Calculated properties

r2SCAN+rVV10 predicts that brucite MgH2O2 (ε_biax = +3% in the (0001) plane, all other strains zero) has a total energy per atom referenced to zero strain of 8.562 meV atom⁻¹ and an average in-plane stress (tensile positive) of 6.214 GPa.
PBEsol gives Zn3HgSe2Te2 in Pmm2, #25 ((001) biaxial strain, ε = +1%) a total energy per atom referenced to zero strain of 0.819 meV atom⁻¹ and an average in-plane stress (tensile positive) of 0.595 GPa.
PET-OMat-S (machine-learned potential) predicts that B2 AlRu in Pm-3m, #221 (+1.5% shear, axes [110] and [001]) has a total energy per atom referenced to zero strain of 1.225 meV atom⁻¹ and a shear stress component of 1.893 GPa.
MACE-MPA-0 (machine-learned potential) gives Al5CuCo in Cm, #8 ([010] axis strained uniaxially by +1.2%) a total energy per atom referenced to zero strain of 0.829 meV atom⁻¹ and a tension-positive uniaxial stress of 1.488 GPa.
PBEsol predicts that HgBaO2 in R-3m, #166 (ε_biax = -1.5% in the (0001) plane, all other strains zero) has a total energy per atom referenced to zero strain of 3.500 meV atom⁻¹ and an average in-plane stress (tensile positive) of -1.518 GPa.
PBEsol gives zinc blende CdS in F-43m, #216 (ε_biax = +2.25% in the (110) plane, all other strains zero) a total energy per atom referenced to zero strain of 9.593 meV atom⁻¹ and an average in-plane stress (tensile positive) of 2.811 GPa.
GFN1-xTB (tight binding) predicts that zinc blende AlP in F-43m, #216 (ε = +2% along [111], all other strain components zero) has a total energy per atom referenced to zero strain of 3.404 meV atom⁻¹ and a tension-positive uniaxial stress of 2.504 GPa.
rigid-ion Morse (force field) predicts that high quartz (SiO2) (+2.25% shear, axes [1-100] and [11-20]) has a total energy per atom referenced to zero strain of 1.266 meV atom⁻¹ and a shear stress component of 1.298 GPa.